{"formula": "galena (PbS)", "sg": "Fm-3m", "case": "Fe substituting for Pb (Fe_Pb)", "xc": "r²SCAN+rVV10 with HSE06 band edges", "transition level ε(+1/0) measured from the VBM [eV]": 0.41, "transition level ε(+1/0) measured down from the CBM [eV]": 0.39}
{"formula": "strontium calcium phosphide Sr2CaP2", "sg": "Ibam", "case": "O substituting for P (O_P)", "xc": "r²SCAN+rVV10 with HSE06 band edges", "transition level ε(+1/0) measured from the VBM [eV]": 1.08, "transition level ε(+1/0) measured down from the CBM [eV]": 0.89, "transition level ε(0/−1) measured from the VBM [eV]": 1.76, "transition level ε(0/−1) measured down from the CBM [eV]": 0.20}
{"formula": "Zr(PO4)F", "sg": "C2/c", "case": "N substituting for O (N_O), site 8f at 0.16 0.01 0.41", "xc": "HSE", "transition level ε(+1/0) measured from the VBM [eV]": 1.85, "transition level ε(+1/0) measured down from the CBM [eV]": 4.29, "transition level ε(0/−1) measured from the VBM [eV]": 2.82, "transition level ε(0/−1) measured down from the CBM [eV]": 3.31}
{"formula": "TiSn7O16", "sg": "Immm", "case": "Al on Sn's site, site 4i at 0 0 0.25", "xc": "r²SCAN with HSE06 band edges", "transition level ε(0/−1) measured from the VBM [eV]": 0.78, "transition level ε(0/−1) measured down from the CBM [eV]": 2.61}